Calculated properties

[r2SCAN] cubic CoNiZnGe in F4̄3m, no. 216: conventional cell volume (16 atoms) = 189.3 Å³
[PET-OMat-S (machine-learned potential)] monoclinic WMo₅ in P2/m, no. 10: conventional cell volume (Z = 1) = 95.12 Å³
[r²SCAN+D4] rhombohedral ReCl₃ in R3̄m, no. 166: conventional cell volume (hexagonal axes) = 1877 Å³, number of atoms in the cell = 72
[r2SCAN] orthorhombic Co₃SnGe₂ in Pnma, no. 62: conventional cell volume (24 atoms) = 343.4 Å³
[GFN1-xTB (tight binding)] trigonal MoWS₄ in P3̄m1, no. 164 (remark: doubtful: it relaxed to a cell whose proportions differ from the given one's by over 8%): conventional cell volume = 207.5 Å³, number of formula units Z = 2, volume per atom = 17.29 Å³
[r2SCAN] cubic Co₃FeS₄ in P4̄3m, no. 215: conventional cell volume = 145.2 Å³, number of atoms in the cell = 8
[r2SCAN] monoclinic TiHfTaGe₆ in P2, no. 3: conventional cell volume (9 atoms) = 147.8 Å³
[r2SCAN] RbAu3Ga2 in Pnma: conventional cell volume = 533.0 Å³, number of atoms in the cell = 24